Computed values

At the r²SCAN+rVV10 level, amorphous Bi0.56Ta0.44O1.94 (remark: a learned potential made the glass) shows a vibrational entropy at 300 K of 3.01 k_B per atom and a phonon zero-point energy of 59.9 meV per atom.
At the r²SCAN+rVV10 level, amorphous Zr0.65Ba0.19Ti0.16O1.81 (remark: a learned potential made the glass) shows a vibrational entropy at 300 K of 2.48 k_B per atom and a phonon zero-point energy of 65.4 meV per atom.
According to r²SCAN+rVV10, amorphous Ga0.31In0.29Sn0.21Zn0.19O1.51 (remark: a learned potential made the glass) has a vibrational entropy at 300 K of 2.53 k_B per atom and a phonon zero-point energy of 65.2 meV per atom.
According to r²SCAN+rVV10, amorphous Al0.67Hf0.17La0.16O1.585 (remark: a learned potential made the glass) has a vibrational entropy at 300 K of 2.02 k_B per atom and a phonon zero-point energy of 80.4 meV per atom.
At the r²SCAN+rVV10 level, amorphous HfLuAlOxNy (Hf:Lu:Al = 83:12:5, O:N = 50:50) (remark: a learned potential made the glass) shows a vibrational entropy at 300 K of 2.54 k_B per atom and a phonon zero-point energy of 67.3 meV per atom.
According to r²SCAN+rVV10, amorphous B–N (80 at.% B and 20 at.% N, density 2.949 g/cm³) (remark: a learned potential made the glass; the glass is under strong stress) has a vibrational entropy at 300 K of 0.700 k_B per atom and a phonon zero-point energy of 137 meV per atom.
At the r2SCAN meta-GGA level, amorphous W0.76Al0.18Nb0.06 (remark: a learned potential made the glass; some cells are partly ordered) shows a vibrational entropy at 300 K of 4.20 k_B per atom and a phonon zero-point energy of 31.1 meV per atom.
According to r²SCAN+rVV10, amorphous AlMgOxNy (Al:Mg = 90:10, O:N = 50:50) (remark: a learned potential made the glass) has a vibrational entropy at 300 K of 1.53 k_B per atom and a phonon zero-point energy of 91.5 meV per atom.
At the r²SCAN+rVV10 level, amorphous Al0.39Ba0.25Zr0.2Si0.16O1.555 (remark: a learned potential made the glass) shows a vibrational entropy at 300 K of 2.29 k_B per atom and a phonon zero-point energy of 78.1 meV per atom.
At the r²SCAN+rVV10 level, amorphous Ge–Si–Se (20 at.% Ge, 50 at.% Si and 30 at.% Se) (remark: a learned potential made the glass) shows a vibrational entropy at 300 K of 3.50 k_B per atom and a phonon zero-point energy of 44.6 meV per atom.
At the r²SCAN+rVV10 level, amorphous Sn0.73W0.19In0.08O2.15 (remark: a learned potential made the glass) shows a vibrational entropy at 300 K of 2.45 k_B per atom and a phonon zero-point energy of 70.1 meV per atom.
According to r²SCAN+rVV10, amorphous Ta0.41Hf0.27Zr0.27Al0.05O2.18 (remark: a learned potential made the glass) has a vibrational entropy at 300 K of 2.36 k_B per atom and a phonon zero-point energy of 70.7 meV per atom.
According to r²SCAN+rVV10, amorphous Sn0.47Zn0.4In0.13O1.54 (remark: a learned potential made the glass) has a vibrational entropy at 300 K of 2.57 k_B per atom and a phonon zero-point energy of 63.8 meV per atom.
At the r²SCAN+rVV10 level, amorphous SiYOxNy (Si:Y = 95:5, O:N = 30:70) (remark: a learned potential made the glass) shows a vibrational entropy at 300 K of 1.34 k_B per atom and a phonon zero-point energy of 108 meV per atom.
At the r²SCAN+rVV10 level, amorphous In0.69Sn0.19W0.07Mg0.05O1.675 (remark: a learned potential made the glass) shows a vibrational entropy at 300 K of 2.61 k_B per atom and a phonon zero-point energy of 63.7 meV per atom.
According to r²SCAN+rVV10, amorphous HfMgAlOxNy (Hf:Mg:Al = 74:19:7, O:N = 52:48) (remark: a learned potential made the glass) has a vibrational entropy at 300 K of 2.38 k_B per atom and a phonon zero-point energy of 69.5 meV per atom.